DFT results

crystal	symmetry	method	result
KTl2SbBr6	R3	r2SCAN+rVV10	avg. Bader charge (K) 0.84 e; avg. Bader charge (Tl) 0.71 e; avg. Bader charge (Sb) 1.46 e; avg. Bader charge (Br) -0.62 e
As2Se3	P2_1/m	r2SCAN+rVV10	avg. Bader charge (As) 0.60 e; avg. Bader charge (Se) -0.40 e
CoRuIr	Cmcm	DFT-r2SCAN	avg. Bader charge (Co) 0.32 e; avg. Bader charge (Ru) 0.15 e; avg. Bader charge (Ir) -0.47 e
Sr4InSi3	Pmm2	DFT-r2SCAN	avg. Bader charge (Sr) 1.32 e; avg. Bader charge (In) -1.10 e; avg. Bader charge (Si) -1.39 e
NaSn(CO3)(PO4)	P21/m	DFT-r2SCAN	avg. Bader charge (Na) 0.91 e; avg. Bader charge (Sn) 2.70 e; avg. Bader charge (C) 2.31 e; avg. Bader charge (P) 3.91 e; avg. Bader charge (O) -1.40 e
Sc3Pd2Ga7	Cmmm	DFT-r2SCAN	avg. Bader charge (Sc) 1.55 e; avg. Bader charge (Pd) -1.23 e; avg. Bader charge (Ga) -0.31 e
V3W3Si2	R32	DFT-r2SCAN	avg. Bader charge (V) 0.85 e; avg. Bader charge (W) -0.29 e; avg. Bader charge (Si) -0.85 e
Li2U3V2O15	I4_1/amd	DFT-r2SCAN	avg. Bader charge (Li) 0.92 e; avg. Bader charge (U) 3.09 e; avg. Bader charge (V) 2.28 e; avg. Bader charge (O) -1.04 e
Nd3S2Br5	Pnma	r2SCAN+rVV10	avg. Bader charge (Nd) 2.02 e; avg. Bader charge (S) -1.25 e; avg. Bader charge (Br) -0.71 e
Ac2MgCrO6	P2_1/c	r2SCAN+U	avg. Bader charge (Mg) 1.75 e; avg. Bader charge (Cr) 2.07 e; avg. Bader charge (Ac) 2.28 e; avg. Bader charge (O) -1.40 e
C13H15N3O2	P-1	r2SCAN+rVV10	avg. Bader charge (C) 0.29 e; avg. Bader charge (H) 0.11 e; avg. Bader charge (O) -1.20 e; avg. Bader charge (N) -0.99 e
PNH2F2	P2_1/c	r2SCAN+rVV10	avg. Bader charge (P) 2.34 e; avg. Bader charge (N) -1.60 e; avg. Bader charge (H) 0.47 e; avg. Bader charge (F) -0.84 e
LiCdInBr4	P21/m	r2SCAN+rVV10	avg. Bader charge (Li) 0.89 e; avg. Bader charge (Cd) 1.04 e; avg. Bader charge (In) 0.77 e; avg. Bader charge (Br) -0.68 e
TaNb2Mn	I4/mmm	DFT-r2SCAN	avg. Bader charge (Ta) 0.22 e; avg. Bader charge (Nb) 0.24 e; avg. Bader charge (Mn) -0.70 e
C12H33F12N6NaO12Si2	P-1	r2SCAN+rVV10	avg. Bader charge (F) -0.87 e
CrVO4-type VPO4	-	r2SCAN+U	avg. Bader charge (V) 2.04 e; avg. Bader charge (P) 3.89 e; avg. Bader charge (O) -1.48 e